{"compound": "double perovskite CoCa2TeO6", "method": "r²SCAN+U", "net magnetic moment [μB/formula unit]": 0.00}
{"compound": "CuSmGe", "space_group": "P4/nmm, no. 129", "method": "DFT-r2SCAN", "remark": "not the ground state", "total magnetic moment [μB/formula unit]": 5.70}
{"compound": "Al5O6", "space_group": "C2/m, no. 12", "method": "DFT-r2SCAN", "net magnetic moment [μB/formula unit]": 0.00}
{"compound": "Mn5CdTe6", "space_group": "C2/m, no. 12", "method": "WC", "remark": "another spin order may be lower", "net magnetic moment [μB/formula unit]": 20.06}